First-principles data

Compound	Space group	Functional	Remark	Result
Pt2TiSe5Te	Cm, no. 8	r²SCAN+D3(BJ)	-	cell volume (Z = 2) 418.3 Å³
antiperovskite PbNd3N	-	r²SCAN+rVV10	-	cell volume V (5 atoms) 125.0 Å³
NiIr2	Immm	r²SCAN	-	unit cell volume 78.66 Å³; number of formula units Z 2
Au3SbSe4	P-43m, no. 215	SCAN	-	unit cell volume (8 atoms) 180.3 Å³
Ga4PAs2Sb	Amm2	PET-OMat-S (machine-learned potential)	-	unit cell volume (16 atoms) 393.5 Å³; volume per atom 24.59 Å³
Ba3BiN	P63/mmc	r²SCAN+rVV10	-	volume of the conventional unit cell 335.8 Å³; number of atoms in the cell 10
InAgTe2	P3m1, no. 156	GGA-PBEsol	-	cell volume V 132.9 Å³; number of atoms in the cell 4; volume per atom 33.21 Å³
PtMoNb6	Pm-3, no. 200	PET-OMat-S (machine-learned potential)	-	conventional cell volume (8 atoms) 142.2 Å³
FeNiYO4	P-1, no. 2	PBE+U	-	unit cell volume (Z = 2) 177.7 Å³
Ag2CrInO4	C2/m	HSE	not the ground state	unit cell volume (Z = 2) 213.8 Å³
SrO2	I4/mmm, no. 139	rVV10	-	unit cell volume (6 atoms) 85.68 Å³
SiBr3	C2/m, no. 12	LDA	-	unit cell volume 489.1 Å³; number of formula units Z 4
ZnK4PAs	R3m, no. 160	r²SCAN	-	volume of the unit cell (hexagonal axes) 740.8 Å³; number of formula units Z 3; volume per atom 35.28 Å³
NbLi3Te3S	R3m, no. 160	PET-OMAD-S (machine-learned potential)	-	unit cell volume (hexagonal axes, 24 atoms) 761.4 Å³
Au2AgGa	I4/mmm	r²SCAN	-	volume of the conventional unit cell (Z = 2) 136.6 Å³; volume per atom 17.07 Å³
PdTeBrCl	P-1	r²SCAN+rVV10	-	volume of the conventional unit cell 203.8 Å³; number of formula units Z 2
CaCu2GeSe4	I-42m, no. 121	HSE	-	unit cell volume (16 atoms) 388.5 Å³
HNiOCl	P63mc, no. 186	r²SCAN+rVV10	-	volume of the unit cell 95.76 Å³; number of atoms in the cell 8; volume per atom 11.97 Å³
Hg2PdMg4	R-3m, no. 166	MACE-MPA-0 (machine-learned potential)	-	unit-cell volume (hexagonal axes) 440.7 Å³; number of atoms in the cell 21
Cs4Li4PoTe3	I4mm	GGA-PBEsol	-	unit cell volume (24 atoms) 827.0 Å³
ordered Hg0.5Zn0.5S	P3m1, no. 156	Stillinger-Weber (force field)	-	volume of the unit cell 89.25 Å³; number of atoms in the cell 4
Mo3WGe4Si4	I4mm	PET-OMat-S (machine-learned potential)	-	cell volume 347.3 Å³; number of formula units Z 2
stannite-type SnZnCu2Se4	-	LAK	-	volume of the conventional unit cell 390.4 Å³; number of formula units Z 2
Li4GeO4	P-1, no. 2	GGA-PBEsol	-	unit cell volume (18 atoms) 176.6 Å³